YAu4In in Cmmm was studied in r2SCAN, where its unit cell volume (Z = 2) equals 237.2 Å³.
Pb2MoO5 in C2/m was studied in r2SCAN+rVV10, where its unit cell volume equals 541.1 Å³, its number of formula units Z equals 4 and its volume per atom equals 16.91 Å³.
Within revTPSS, YNaTe₄O₁₀ in P4₂/nbc is found to have a cell volume V (64 atoms) of 1093 Å³.
Within r2SCAN, Hf₂CaSrO₆ in I-42m is found to have a cell volume V (20 atoms) of 265.6 Å³.
BaNa₂S₂ in I4/mmm was studied in PET-OMat-S (machine-learned potential), where its volume of the unit cell (Z = 2) equals 253.2 Å³ and its volume per atom equals 25.32 Å³.
Within PET-MAD-S 1.6 (machine-learned potential), Ga₂In₄P₃As₃ in Cm is found to have a cell volume (Z = 2) of 603.0 Å³ and a volume per atom of 25.13 Å³.
SnPb₂SrO in P4/mmm was studied in LDA, where its cell volume V equals 122.7 Å³ and its number of atoms in the cell equals 5.
Within PBEsol, Sc₂AsS in R-3m is found to have a volume of the unit cell (hexagonal axes, 12 atoms) of 221.3 Å³.
Within r2SCANh, Al₁₅Cu₈Ag₈SbS₃₂ in P-4 is found to have a conventional cell volume (Z = 1) of 1280 Å³ and a volume per atom of 20.00 Å³.
Ir16NiPt in C2/m was studied in MACE-MPA-0 (machine-learned potential), where its cell volume (Z = 2) equals 514.3 Å³ and its volume per atom equals 14.29 Å³.
HfWC2 in P63/mmc was studied in revTPSS, where its unit cell volume (Z = 2) equals 88.72 Å³.
AgSbSn in Amm2 was studied in PBEsol, where its unit-cell volume equals 141.7 Å³ and its number of formula units Z equals 2.
GaCd₂CuTe₄ in I-42m was studied in r2SCAN+D3(BJ)-ATM, where its unit-cell volume (Z = 2) equals 490.9 Å³.
In₂ZnLaCd in I4mm was studied in WC, where its cell volume (10 atoms) equals 235.1 Å³.
Within PBEsol, AlSb in R-3m is found to have a volume of the unit cell (hexagonal axes, 6 atoms) of 132.9 Å³.
Er₂Ba₃P₄S₁₆ in Pbcn was studied in HSEsol, where its unit cell volume equals 2418 Å³ and its number of formula units Z equals 4.
Ni₇MnAg₂Ca₂ in Pm was studied in MACE-MPA-0 (machine-learned potential), where its volume of the unit cell equals 176.2 Å³ and its number of formula units Z equals 1.
Within LDA, Hf₂GeAs₃ in P-4m2 is found to have a volume of the conventional unit cell of 106.6 Å³, a number of atoms in the cell of 6 and a volume per atom of 17.77 Å³.
cubic NbKO₃ was studied in PBE, where its cell volume V equals 65.48 Å³ and its number of atoms in the cell equals 5.
Within MS-PBEl, TaMoSi2As2 in P4mm is found to have a volume of the unit cell of 93.45 Å³, a number of formula units Z of 1 and a volume per atom of 15.58 Å³.
Os2Se5 in C2/m was studied in LDA, where its unit-cell volume (14 atoms) equals 315.8 Å³.
V₂Zr₄C₃ in P31m was studied in optB88-vdW, where its volume of the conventional unit cell (Z = 1) equals 134.5 Å³.
Within PBE, InGaScAs3 in P3m1 is found to have a cell volume V of 164.7 Å³ and a number of formula units Z of 1.
Cr₆YS₈ in R-3 was studied in r2SCAN, where its conventional cell volume (hexagonal axes) equals 803.7 Å³ and its number of formula units Z equals 3.
V₃Ca₂O₈ in C2/m was studied in r2SCAN+U, where its unit cell volume equals 313.0 Å³ and its number of formula units Z equals 2.
AuSrBaSb in F-43m was studied in LDA, where its cell volume V (16 atoms) equals 485.3 Å³.
CoCeAs₂ in P4/nmm was studied in PBEsol, where its volume of the conventional unit cell (Z = 2) equals 145.0 Å³ and its volume per atom equals 18.13 Å³.
Within r2SCAN+rVV10, Sn₆Cu₃NiCo₂ in R-3 is found to have a volume of the unit cell (hexagonal axes, 36 atoms) of 626.2 Å³ and a volume per atom of 17.39 Å³.
Sn₂CdAs₂ in R-3m was studied in PET-MAD-S 1.6 (machine-learned potential), where its unit cell volume (hexagonal axes) equals 371.5 Å³ and its number of atoms in the cell equals 15.
Within LDA, chalcopyrite MgSiAs2 in I-42d is found to have a conventional cell volume of 366.5 Å³ and a number of atoms in the cell of 16.
Within r2SCAN+rVV10, AlNa₂BS₄ in P2/c is found to have a unit cell volume (Z = 8) of 1217 Å³.
Within PET-OMat-S (machine-learned potential), Au₆CTe in P-6m2 is found to have a unit cell volume (8 atoms) of 159.2 Å³.